Simulation summary

crystal	symmetry	method	valence-band spin splitting [meV]	k-linear spin-splitting coefficient of the valence band [eV Å]	magnitude of the conduction-band spin splitting [meV]	CB spin-splitting coefficient α [eV Å]
SnAg2SrF8	P2/m, #10	r2SCAN with spin–orbit coupling	0.00	0.00	0.00	0.00